## triclinic copper(II) tungstate
DFT (PBE) results
unit cell volume: 143.9 Å³
number of formula units Z: 2

## Ni [Im-3m]
DFT (PBEsol) results
unit cell volume: 21.21 Å³
number of atoms in the cell: 2